DFT results

[r2SCAN meta-GGA] triclinic Li3BiO3 [P-1]: energy above hull = 0.0 meV/atom, cohesive energy = 4.01 eV/atom, density = 5.33 g/cm³, formation energy with spin-orbit coupling = -1.741 eV/atom